monoclinic Co2Ge2TaV [Pm] was studied in r2SCAN meta-GGA, where its net spin moment equals 0.00 μB per atom.